Computed values

Slack's formula on r2SCAN+rVV10's elastic constants run on Sn9AgIrK4 in Fmm2, No. 42 finished: κ_lat at 300 K from Slack's equation = 0.1 W m-1 K-1
Slack's formula on r2SCAN's elastic constants run on scheelite-type BaWO4 in I41/a finished: κ_lat at 300 K from Slack's equation = 1.6 W m-1 K-1 [lab value: thermal conductivity = 3 W/(m K) (single crystal, 298 K)]